DFT results

AgAlSnTeS3 in P1 | LDA | unit cell volume (Z = 1): 173.5 Å³
PbGe2Br6 in C2/m | SevenNet-l3i5 (machine-learned potential) | unit cell volume: 881.3 Å³ | number of atoms in the cell: 18 | volume per atom: 48.96 Å³
SrCaO2 in Pnma | GGA-PBEsol | volume of the unit cell (16 atoms): 249.0 Å³
In3NbO7 in C2221 | GGA-PBEsol | volume of the conventional unit cell: 550.8 Å³ | number of atoms in the cell: 44
YLu5Ru4Ni2 in I4/mmm | SevenNet-0 (machine-learned potential) | unit cell volume: 444.9 Å³ | number of atoms in the cell: 24
K4YSb3Te8 in P4332 | r2SCAN+rVV10 | unit-cell volume: 2223 Å³ | number of formula units Z: 4 | volume per atom: 34.73 Å³
MgAg2GeSe4 in C2 | PET-MAD-S 1.6 (machine-learned potential) | cell volume: 413.1 Å³ | number of formula units Z: 2
w-BAs | MACE-MPA-0+D3(BJ) (machine-learned potential) | unit cell volume (4 atoms): 55.01 Å³ | volume per atom: 13.75 Å³
CuAlCrO4 in Imma | r2SCAN+U | conventional cell volume (28 atoms): 275.5 Å³
CrGa2 in P6/mmm | r²SCAN | conventional cell volume: 46.47 Å³ | number of atoms in the cell: 3 | volume per atom: 15.49 Å³
Ag3Cd3Ga11Te20 in R3 | r2SCAN+rVV10 | cell volume V (hexagonal axes, 111 atoms): 3364 Å³
AgAu2Zn6 in C2/m | r²SCAN | volume of the conventional unit cell: 297.0 Å³ | number of atoms in the cell: 18 | volume per atom: 16.50 Å³
Sn3HgSe4 in R-3m | GGA-PBEsol | cell volume (hexagonal axes): 609.9 Å³ | number of formula units Z: 3
Cs4Au2PBi in Amm2 | GGA-PBEsol | unit-cell volume: 608.3 Å³ | number of atoms in the cell: 16
Fr4HgAsP in P21/m | r²SCAN | conventional cell volume: 683.8 Å³ | number of formula units Z: 2
CSiO4 in F222 | SevenNet-0+D3(BJ) (machine-learned potential) | cell volume V: 510.9 Å³ | number of atoms in the cell: 48
Cs2Fe3As4 in Ibam | r²SCAN | cell volume V (36 atoms): 963.0 Å³
Ga2O3 in Pbca | GGA-PBEsol | unit cell volume (40 atoms): 383.3 Å³
Ag2F3 in C2/c | r²SCAN | cell volume V: 292.4 Å³ | number of formula units Z: 4
CsMgNpF6 in Imma | r2SCAN+U | cell volume: 612.7 Å³ | number of atoms in the cell: 36 | volume per atom: 17.02 Å³
SrZrO3 in R3m | LDA | unit-cell volume (hexagonal axes, Z = 3): 204.9 Å³
Li2TiF6 in P-31m | PET-MAD-S 1.6+D3(BJ) (machine-learned potential) | unit cell volume (9 atoms): 88.77 Å³
RbWB3O8 in P1 | r²SCAN | volume of the conventional unit cell: 196.0 Å³ | number of atoms in the cell: 13
NaSrAlH6 in F-43m | rSCAN | unit cell volume (36 atoms): 399.5 Å³ | volume per atom: 11.10 Å³
GeSi2C2Sn in P3m1 | GGA-PBE | unit-cell volume: 94.81 Å³ | number of formula units Z: 1
HfSi in Cmmm | GGA-PBEsol | unit cell volume: 67.99 Å³ | number of formula units Z: 2 | volume per atom: 17.00 Å³
V2Al3 in C2/m | MS-PBEl | unit cell volume: 145.9 Å³ | number of formula units Z: 2 | volume per atom: 14.59 Å³
Fe5Ge7 in I4mm | r²SCAN (remark: doubtful) | cell volume V: 353.9 Å³ | number of formula units Z: 2 | volume per atom: 14.74 Å³
MgZr7C4Bi2H4 in R-3m | r²SCAN | cell volume V (hexagonal axes): 819.7 Å³ | number of formula units Z: 3 | volume per atom: 15.18 Å³
Hf2GaC in R-3m | r²SCAN | cell volume V (hexagonal axes, 12 atoms): 193.4 Å³
YHfRuIr in I4/mmm | MACE-MPA-0 (machine-learned potential) | unit-cell volume (Z = 4): 298.1 Å³
RuPt in R-3m | HSE06 | cell volume (hexagonal axes): 170.6 Å³ | number of atoms in the cell: 12